r2SCAN+rVV10 run on Cs4Os2OCl10 in Pbca finished: minimum Os–O interatomic distance = 1.80 Å, minimum Os–Cl interatomic distance = 2.36 Å, minimum Cs–Cl interatomic distance = 3.43 Å